formula  symmetry  system  method  electronic heat capacity coefficient γ [mJ/(mol K²)]
TiNbSe  #129  two-dimensional (2D) nanosheet, 2 ML  PBEsol+DMFT  4.236
HfZr3Ti4Mn4Ru4  P-43m  -  PBEsol+DMFT  48.56
ZrNbAlC  #187  -  PBEsol+DMFT  3.688
BaSrRu2O6  #44  -  PBEsol+DMFT  70.20
La2Fe2P2N (110) surface  #12  d_slab = 6.9 Å  PBEsol+DMFT  23.415
NbVP8  #5  -  PBEsol+DMFT  15.16
Pt2Co3Cu3  #166  1/1 superlattice  PBEsol+DMFT  200.72
FeSn  #65  -  PBEsol+DMFT  76.40
TiV2CN2  #156  constrained to the TiW2CN2 lattice  PBEsol+DMFT  20.076
Pt2Ni3Al5  P4/mmm  -  PBEsol+DMFT  9.29
Mo2Si  #140  -  PBEsol+DMFT  5.931
CrGeN2  #194  -  PBEsol+DMFT  4.116